When MoTlO4 (Cmmm) is calculated with WC, the DOS within ~0.2 eV of E$_F$ is 0.164 states/eV per atom, the electron spin polarization in an energy window around E$_F$ is 43.27 % and the maximum local spin moment is 0.541 μB.

We ran DFT-HSE06 on rhombohedral CoLa (R-3m, #166) and found that its lowest optical phonon frequency at Γ (imaginary shown as negative) is 34.72 cm⁻¹.

When Y3SbO7 (P-1) is calculated with DFT-r2SCAN, the theoretical min. direct gap is 4.08 eV and the theoretical band gap including spin-orbit coupling is 4.04 eV.

When orthorhombic AuRbS (Cmcm, #63) is calculated with r2SCAN+rVV10, the mean Rb Bader volume is 26.7 Å3, the mean Au Bader volume is 30.3 Å3 and the mean S Bader volume is 29.4 Å3.